Computed values

crystal & symmetry & method & remark & bulk over shear modulus & longitudinal sound speed [km/s] & transverse sound speed [km/s] & mean sound speed [km/s] & Debye temperature [K] & minimum lattice thermal conductivity [W/(m K)] \\
\hline
In$_2$SnS$_4$ & Cmcm & r2SCAN & - & 2.28 & 4.51 & 2.37 & 2.65 & 281 & 0.65 \\
Hg$_2$AsCl$_2$ & C2/m & r2SCAN+rVV10 & - & 5.17 & 2.85 & 1.12 & 1.26 & 128 & 0.33 \\
Y$_3$Ga$_4$Al$_2$ & C2/m & r2SCAN & metallic, and in good metals electrons carry most of the heat & 1.31 & 5.50 & 3.38 & 3.73 & 401 & 0.89 \\
C6H9GdO9 & P21 & r2SCAN+rVV10 & - & 1.58 & 4.08 & 2.39 & 2.65 & 374 & 1.1 \\
V$_2$O$_5$ & C2/m & r2SCAN+rVV10 & - & 1.96 & 6.12 & 3.37 & 3.75 & 484 & 1.3 \\
Sc2Rh4ZnSn & R-3m & r2SCAN & metallic, and in good metals electrons carry most of the heat & 2.07 & 5.57 & 3.02 & 3.37 & 402 & 1.0 \\
Pd$_4$Au$_4$In & I4/mmm & r2SCAN & metallic, and in good metals electrons carry most of the heat & 3.85 & 3.80 & 1.67 & 1.88 & 220 & 0.61 \\
Ti$_4$ZnSnN$_2$ & P$\bar{6}$m2 & r2SCAN & metallic, and in good metals electrons carry most of the heat & 1.61 & 6.75 & 3.93 & 4.36 & 544 & 1.4 \\
CaCu$_2$GeSe$_4$ & I$\bar{4}$2m & r2SCAN & - & 4.21 & 3.83 & 1.63 & 1.84 & 190 & 0.47 \\
Nb$_3$V(PO$_4$)$_6$ & P1 & r2SCAN+U & - & 1.73 & 6.42 & 3.67 & 4.07 & 501 & 1.3 \\
HAsTeO$_5$ & P2$_1$/c & r2SCAN+rVV10 & - & 1.79 & 3.87 & 2.19 & 2.44 & 311 & 0.85 \\
cubic K$_2$SiF$_6$ & - & r2SCAN & - & 2.09 & 3.79 & 2.05 & 2.28 & 279 & 0.74 \\